LiPdBe4 (space group F-43m) was studied in DFT (PBEsol), where its phonon-limited resistivity at 300 K along the best direction equals 12.13 μΩ cm, its ratio of the highest to the lowest resistivity by direction equals 1.00, its phonon-limited resistivity at 77 K by Ziman's formula equals 0.69 μΩ cm, its rise of the phonon-limited resistivity with temperature at 300 K equals 0.501 % per K, its Drude lifetime of the electrons at 300 K equals 12.3 fs and its plasma energy in PBEsol equals 5.73 eV. Within DFT (PBEsol), LiCa2C12As (space group P-3m1) is found to have a phonon-limited resistivity at 300 K along the best direction of 4.86 μΩ cm, a ratio of the highest to the lowest resistivity by direction of 14.31, a phonon-limited resistivity at 77 K by Ziman's formula of 0.59 μΩ cm, a rise of the phonon-limited resistivity with temperature at 300 K of 0.607 % per K, a Drude lifetime of the electrons at 300 K of 35.2 fs and a plasma energy in PBEsol of 4.44 eV. Within DFT (r2SCAN), Ca2YCu2Si2S (space group R-3m) (spin-orbit: if heavy) is found to have a phonon-limited resistivity at 300 K along the best direction of 13.47 μΩ cm, a ratio of the highest to the lowest resistivity by direction of 1045.36, a phonon-limited resistivity at 77 K by Ziman's formula in r2SCAN, with any correction for spin-orbit coupling of 2.51 μΩ cm, a rise of the phonon-limited resistivity with temperature at 300 K in r2SCAN, with any correction for spin-orbit coupling of 0.388 % per K, a Drude lifetime of the electrons at 300 K in r2SCAN, with any correction for spin-orbit coupling of 22.2 fs and a plasma energy in r2SCAN, with any correction for spin-orbit coupling of 3.31 eV.